{"formula": "Sc2Te3 (scandium(III) telluride)", "sg": "Immm, #71", "case": "(010) face, film thickness 11.5 Å", "xc": "HISS", "calculated E_gap [eV]": 1.58}
{"formula": "gray selenium", "case": "point defect V_Se, at the allowed chemical potentials that minimize its formation energy", "xc": "r2SCAN+rVV10 with HSE06 band edges", "remark": "From another starting structure this defect rearranged the whole cell, so a lower form exists, its energies are upper limits, and its levels may be wrong", "defect formation energy at mid-gap [eV]": 1.10}
{"formula": "LiNiO4Pt", "sg": "Imma, #74", "xc": "r2SCAN+U", "magnitude of e²qQ/h at the Ni site [MHz]": 19.4, "highest ν_NQR(Ni) [MHz]": 9.89}
{"formula": "BaNaO9P3", "sg": "P212121, #19", "case": "at the r²SCAN equilibrium geometry", "xc": "HSE", "calculated E_gap [eV]": 7.44}